Simulation summary

With r2SCAN+rVV10, we obtain for RbTbZnTe3 (Cmcm) a high-frequency edge of the phonon DOS of 196 cm⁻¹, a maximum ω$_{LO}$(Γ) of 196 cm⁻¹, an average phonon frequency of 98 cm⁻¹, a T$_D$ derived from the average phonon frequency of 188 K, a maximum phonon gap width Δω$_{max}$ of 0 cm⁻¹ and a ZPVE of 18.2 meV per atom.
With LAK, we obtain for TiRh (P4/mmm) a formation energy per atom of -0.76 eV/atom. In the lab, TiRh (phase not stated) shows a formation enthalpy of -143 kJ/mol (calorimetry at 1400 K, high-temperature mixing calorimetry).
With r2SCAN+rVV10 with HSE06 band edges, we obtain for HfSe2 on Mo0.5W0.5S2 a conduction band offset (HfSe$_2$ relative to Mo$_{0.5}$W$_{0.5}$S$_2$) of -0.738 eV.
Calculations on Co1 Pd2 Re1 (I4/mmm) (constrained to the MnPd$_2$Co lattice) with r2SCAN yield a density of states N(E) averaged over approximately E$_F$ ± 0.2 eV of 1.039 states/eV per atom, a ⟨v$_F$⟩ of 2.753 10⁵ m/s, a spin polarization near E$_F$ of 1.64 % and a highest spin magnetic moment among all atomic sites of 2.000 μ_B.
Calculations on Mo2 V1 W1 (Fm-3m) with r2SCAN yield a shear modulus μ of 116 GPa, an elastic modulus of 303 GPa, a transverse contraction ratio of 0.31, a density of 11.7 g/cm³, a bulk modulus of 268 GPa and a universal anisotropy index A^U of 0.32.
With r2SCAN, we obtain for Cd2 In1 Na1 S1 Se3 (Cm) a formation energy per atom of -0.89 eV/atom.
With r2SCAN+rVV10, we obtain for the (010) facet of In1 S3 Sc1 (Cmc2$_1$) (terminated by S over InS) an outward relaxation of surface S atoms relative to the slab center of -0.02 angstrom.
With r2SCAN, we obtain for Mo1 Pt1 Rh1 V1 (Pmmm) a shear modulus μ of 151 GPa, an elastic modulus of 384 GPa, a transverse contraction ratio of 0.27, a density of 13 g/cm³, a bulk modulus of 277 GPa and a universal anisotropy index A^U of 0.85.
Calculations on As3 La8 N1 P3 (R-3m) with r2SCAN+rVV10 yield a K$_0$ of 72 GPa.
With r2SCAN+rVV10, we obtain for Ba6 Br5 Ga1 (C2/m) a R(450 nm) of 15 %, a R(550 nm) of 28 %, a R(633 nm) of 33 % and a R(650 nm) of 33 %.
With r2SCAN with HSE06 band edges, we obtain for TaB$_2$ on top of 3C-SiC(001) (remark: this method failed its lab check) a Φ$_{Bn}$ of 0.47 eV and a Φ$_{Bp}$ of 1.75 eV.
With SevenNet-0 (machine-learned potential), we obtain for I4 K2 Se1 (I4/mmm) a lowest Γ-point phonon frequency excluding acoustic modes (imaginary reported as negative) of 27.25 cm⁻¹.
With r2SCAN, we obtain for C3 O1 Se3 Y8 (R-3m) an intraband plasma frequency of 2.72 eV, a Fermi-surface rms average of v$_F$ of 4.18 ×10⁵ m/s, a ρλ of 29.9 ×10⁻¹⁶ Ω m², an ω$_p$,min of 2.06 eV, a maximum plasma frequency of 3.00 eV and a ρλ along the most favorable axis of 24.7 ×10⁻¹⁶ Ω m².
With HSE06, we obtain for KTl2Sc3F12 (R-3m) a computed minimum direct band gap of 6.79 eV, a computed band gap with SOC of 6.36 eV and a computed minimum direct band gap with spin-orbit coupling of 6.40 eV.
With r2SCAN, we obtain for CmFeAsO (P4/nmm) an energy above the convex hull of 0.0 meV per atom, an E$_{coh}$ of 5.41 eV/atom, a density of 9.62 g/cm³, a total magnetization of 0.00 μB per formula unit and a ΔH$_f$ (incl. SOC) of -1.856 eV/atom.
With HSE06, we obtain for Ag1 F2 I1 O2 (Cmcm) a computed minimum direct band gap of 4.28 eV, a computed band gap with SOC of 4.08 eV and a computed minimum direct band gap with spin-orbit coupling of 4.20 eV.